First-principles data

the a-Al0.8Sc0.2O1.5/indium phosphide interface was studied in dielectric-dependent PBE0 (remark: a learned potential made the glass; this method failed its lab check), where its theoretical energy gap of the insulator equals 6.982 eV. Within dielectric-dependent PBE0, amorphous Hf0.9Mg0.1O1.9 on 4H-SiC (remark: a learned potential made the glass) is found to have a theoretical energy gap of the insulator of 5.992 eV. Within dielectric-dependent PBE0, the a-Ta0.9Sr0.1O2.35/silicon interface (remark: a learned potential made the glass; this method failed its lab check) is found to have a theoretical energy gap of the insulator of 5.734 eV. amorphous Sm0.9Nb0.1O1.6 on 4H-SiC was studied in dielectric-dependent PBE0 (remark: a learned potential made the glass; 4f levels left out), where its theoretical energy gap of the insulator equals 5.39 eV. Within dielectric-dependent PBE0, the a-In0.6Si0.4O1.7/4H-SiC interface (remark: a learned potential made the glass) is found to have a theoretical energy gap of the insulator of 4.580 eV. amorphous Nb0.8Ba0.2O1.6N0.4 on 4H-SiC was studied in dielectric-dependent PBE0 (remark: a learned potential made the glass), where its theoretical energy gap of the insulator equals 4.188 eV. Within dielectric-dependent PBE0, the a-Ti0.6Ga0.4O1.31N0.33/4H-SiC interface (remark: a learned potential made the glass) is found to have a theoretical energy gap of the insulator of 4.046 eV. Within dielectric-dependent PBE0, the a-GaLaO3/monolayer tungsten diselenide interface (remark: a learned potential made the glass; this method failed its lab check) is found to have a theoretical energy gap of the insulator of 5.277 eV. Within dielectric-dependent PBE0, the a-Mg0.5Si0.5O1.09N0.27/4H-SiC interface (remark: a learned potential made the glass) is found to have a theoretical energy gap of the insulator of 6.35 eV. Within dielectric-dependent PBE0, the a-Ta0.8Hf0.2O2.4/gallium nitride interface (remark: a learned potential made the glass) is found to have a theoretical energy gap of the insulator of 5.755 eV. Within dielectric-dependent PBE0, the a-Pr0.6Sc0.4O1.5/4H-SiC interface (remark: a learned potential made the glass; 4f levels left out) is found to have a theoretical energy gap of the insulator of 5.387 eV. Within dielectric-dependent PBE0, amorphous Si0.6Zr0.4O2 on Ge (remark: a learned potential made the glass; this method failed its lab check) is found to have a theoretical energy gap of the insulator of 7.749 eV. the a-Hf0.5La0.5O1.27N0.32/indium antimonide interface was studied in dielectric-dependent PBE0 (remark: a learned potential made the glass; this method failed its lab check), where its theoretical energy gap of the insulator equals 4.425 eV. Within dielectric-dependent PBE0, amorphous Al0.8P0.2O1.7 on GaN (remark: a learned potential made the glass) is found to have a theoretical energy gap of the insulator of 8.117 eV.